Computed values

* STO (Amm2): MGGAC CBM effective mass 0.67 m₀; vs measured: SrTiO3 (phase not stated): electron mass 5 m_e (1.4e+20 carriers per cm³, 0.3 to 4 K, density-of-states, all ellipsoids, n-type, electronic heat capacity)
* CaLa2ZrO6 (R-3): vdW-DF-cx+U+SOC (remark: doubtful) CBM effective mass 2.92 m₀
* CsRb5Cl6 (C2/m): r²SCAN+rVV10 CBM effective mass 0.43 m₀
* CdSiS3 (R-3): optPBE-vdW CBM effective mass 0.12 m₀
* Cd2SiTe4 (I-42m): GAM CBM effective mass 0.15 m₀
* Na4U3S8 (R-3m): r²SCAN+rVV10 CBM effective mass 3.00 m₀
* RbCaFe2Br8 (P-1): r²SCAN+U+rVV10 CBM effective mass 50.00 m₀
* copper diselenite (C2/c): r²SCAN+rVV10 CBM effective mass 7.00 m₀
* Cs2SCl2Br4 (I4/mmm): SCAN CBM effective mass 0.48 m₀
* Dy2CdGe4O12 (P-1): r2SCAN CBM effective mass 0.41 m₀
* ordered LiBa0.5Ca0.5As (P-3m1): r2SCAN CBM effective mass 0.49 m₀
* CaV2O6 (C2/m), -1.5% uniaxial strain along [010], other dimensions held: MS0 (remark: doubtful) CBM effective mass 6.94 m₀
* Ra2PI (R-3m): r²SCAN+rVV10 CBM effective mass 0.47 m₀
* NaAgHgSiTe4 (I-4): r2SCAN CBM effective mass 0.12 m₀
* Ca4CdSe5 (R-3m): r²SCAN+rVV10 CBM effective mass 0.51 m₀
* Rb3DyY2Se6 (C2/m): r²SCAN+rVV10 CBM effective mass 0.53 m₀